Q: What does r2SCAN give for Pd4Pt2Ga (space group P1)?
A: The Pd 4d contribution to N(E_F) in states per eV per Pd atom is 0.92, the Pt 5d contribution to N(E_F) in states per eV per Pt atom is 1.32, the Ga 4s contribution to N(E_F) in states per eV per Ga atom is 0.084 and the Ga 4p contribution to N(E_F) in states per eV per Ga atom is 0.16.

Task: estimate the r2SCAN result for Nb5Si3 (space group P63/mcm).
Answer: Nb 4d contribution to N(E_F) in states per eV per Nb atom 0.72 and Si 3p contribution to N(E_F) in states per eV per Si atom 0.075

Q: What does r2SCAN give for EuYbSn (space group P63/mmc)?
A: The Eu 5d contribution to N(E_F) in states per eV per Eu atom is 0.13, the Eu 4f contribution to N(E_F) in states per eV per Eu atom is 0.14, the Yb 5d contribution to N(E_F) in states per eV per Yb atom is 0.074, the Yb 4f contribution to N(E_F) in states per eV per Yb atom is 2.47, the Sn 5s contribution to N(E_F) in states per eV per Sn atom is 0.004 and the Sn 5p contribution to N(E_F) in states per eV per Sn atom is 0.099.

Q: What does r2SCAN give for Hf8C4ON3 (space group R-3m)?
A: The Hf 5d contribution to N(E_F) in states per eV per Hf atom is 0.28, the C 2p contribution to N(E_F) in states per eV per C atom is 0.075, the O 2p contribution to N(E_F) in states per eV per O atom is 0.072 and the N 2p contribution to N(E_F) in states per eV per N atom is 0.080.

Task: estimate the r2SCAN result for CaRh2In5 (space group Immm).
Answer: Ca 3d contribution to N(E_F) in states per eV per Ca atom 0.25, Rh 4d contribution to N(E_F) in states per eV per Rh atom 0.50, In 5s contribution to N(E_F) in states per eV per In atom 0.042 and In 5p contribution to N(E_F) in states per eV per In atom 0.31

Task: estimate the r2SCAN result for Au6Zn3Ga (space group P21/m).
Answer: Au 5d contribution to N(E_F) in states per eV per Au atom 0.068, Zn 3d contribution to N(E_F) in states per eV per Zn atom 0.006, Ga 4s contribution to N(E_F) in states per eV per Ga atom 0.14 and Ga 4p contribution to N(E_F) in states per eV per Ga atom 0.36

Q: What does r2SCAN give for Hf6NiAs2 (space group P-62m)?
A: The Hf 5d contribution to N(E_F) in states per eV per Hf atom is 0.70, the Ni 3d contribution to N(E_F) in states per eV per Ni atom is 0.40, the As 4s contribution to N(E_F) in states per eV per As atom is 0.008 and the As 4p contribution to N(E_F) in states per eV per As atom is 0.065.

Q: What does r2SCAN give for La3Rh8Pd (space group R-3m)?
A: The La 5d contribution to N(E_F) in states per eV per La atom is 0.33, the La 4f contribution to N(E_F) in states per eV per La atom is 0.052, the Rh 4d contribution to N(E_F) in states per eV per Rh atom is 0.97 and the Pd 4d contribution to N(E_F) in states per eV per Pd atom is 0.37.

Q: What does r2SCAN give for Sc5Ge3 (space group P63/mcm)?
A: The Sc 3d contribution to N(E_F) in states per eV per Sc atom is 0.78, the Ge 4s contribution to N(E_F) in states per eV per Ge atom is 0.005 and the Ge 4p contribution to N(E_F) in states per eV per Ge atom is 0.060.

Q: What does r2SCAN give for CaNi2B (space group P6222)?
A: The Ca 3d contribution to N(E_F) in states per eV per Ca atom is 0.20, the Ni 3d contribution to N(E_F) in states per eV per Ni atom is 0.53 and the B 2p contribution to N(E_F) in states per eV per B atom is 0.43.

Task: estimate the r2SCAN result for Y2Pd5Sn2 (space group P4/mmm).
Answer: Y 4d contribution to N(E_F) in states per eV per Y atom 0.52, Pd 4d contribution to N(E_F) in states per eV per Pd atom 0.20, Sn 5s contribution to N(E_F) in states per eV per Sn atom 0.022 and Sn 5p contribution to N(E_F) in states per eV per Sn atom 0.47

Q: What does r2SCAN give for La2Pd2GeBi (space group P-6m2)?
A: The La 5d contribution to N(E_F) in states per eV per La atom is 0.51, the La 4f contribution to N(E_F) in states per eV per La atom is 0.075, the Pd 4d contribution to N(E_F) in states per eV per Pd atom is 0.33, the Ge 4s contribution to N(E_F) in states per eV per Ge atom is 0.008, the Ge 4p contribution to N(E_F) in states per eV per Ge atom is 1.06 and the Bi 6s contribution to N(E_F) in states per eV per Bi atom is 0.011.